DFT results

NaNi2As2 (space group I4/mmm) by DFT (r2SCAN) => width of the hyperbolic range of photon energy 0.00 eV, chroma C* 2, lightness L* 74, redness a* -1, yellowness b* 2, least plasma energy over polarisations 4.88 eV